Computed values

Compound  Space group  Theory  Result
Hf4N2PZn  P-6m2, hexagonal  r²SCAN  CIE L* 78; CIE a* 0.00; b* value 4; C* (CIELAB color) 4
Ir5W3  Cmmm, orthorhombic  r²SCAN  CIE L* 83; CIE a* 1; b* value 2; C* (CIELAB color) 3
Al2CaIr  Pnma, orthorhombic  r²SCAN  CIE L* 75; CIE a* 1; b* value 4; C* (CIELAB color) 4
Am2LiO3  Immm, orthorhombic  r²SCAN  CIE L* 47; CIE a* 5; b* value 11
SrLa2B18  P4/mmm  r²SCAN  CIE L* 55; CIE a* -10; b* value -7; C* (CIELAB color) 12
BaSrPd2Al4  Amm2  r²SCAN  CIE L* 72; CIE a* 6; b* value 5; C* (CIELAB color) 8
BiLaLi  P6_3/mmc, hexagonal  r2SCAN+rVV10  CIE L* 71; CIE a* -6; b* value 2; C* (CIELAB color) 6
Ag2AsS3  Imm2  r²SCAN  CIE L* 57; CIE a* 2; b* value -3; C* (CIELAB color) 3
Ti2NbGe2  P4/mbm  r²SCAN  CIE L* 76; CIE a* 1; b* value 2; C* (CIELAB color) 2
CaSn2Sr  Pmc2_1, orthorhombic  r²SCAN  CIE L* 75; CIE a* 0.00; b* value 5; C* (CIELAB color) 5
B2Ru5WZr2  P4/mbm, tetragonal  r²SCAN  CIE L* 80; CIE a* 1; b* value 1; C* (CIELAB color) 2
PdPt2Te4  C2/m, monoclinic  r²SCAN  CIE L* 83; CIE a* 0.00; b* value 11; C* (CIELAB color) 11